{"formula": "marcasite-type RuP2", "sg": "Pnnm, no. 58", "case": "conduction-band electrons", "xc": "HSE06 + SOC", "highest power factor over relaxation time (300 K) [×10¹⁰ W/(m K² s)]": 7.7, "highest power factor over relaxation time (600 K) [×10¹⁰ W/(m K² s)]": 21, "highest power factor over relaxation time (900 K) [×10¹⁰ W/(m K² s)]": 43}